Computed values

crystal, space group, method, result
NaCuSnS₃, P2₁/m, r2SCAN, energy above the ground-state hull 49 meV/atom; cohesive energy per atom 3.54 eV/atom; ρ 3.88 g/cm3; formation energy with SOC -0.685 eV/atom
CuB₂C₈N₈, C2/m, r2SCAN+rVV10, site-resolved magnetic moment (Cu) 0.75 μB